DFT results

[r2SCAN+U] FeAlF6 [R-3]: distance to the next conduction band of its spin = 0.00 eV, hole mass = 43 m_e, hole density of states mass = 34 m_e, effective density of valence states at 300 K = 4.9e+21 per cm³, distance to the next valence band of its spin = 0.00 eV